DFT results

MgLaB₁₂ in P4/mmm, #123 | r2SCAN meta-GGA | elastic modulus c11 453 GPa | elastic modulus c12 27.8 GPa | elastic modulus c13 25.3 GPa | elastic modulus c33 438 GPa | elastic modulus c44 11.4 GPa | elastic modulus c66 41.2 GPa
AlZn₃La₆ in P2₁/m, #11 | r2SCAN meta-GGA | electric field gradient V_zz at Al -0.78 ×10²¹ V/m² | quadrupole asymmetry parameter for aluminum 0.99 | magnitude of e²qQ/h at the Al site 2.77 MHz | position of the highest-frequency peak in the aluminum NQR spectrum 0.734 MHz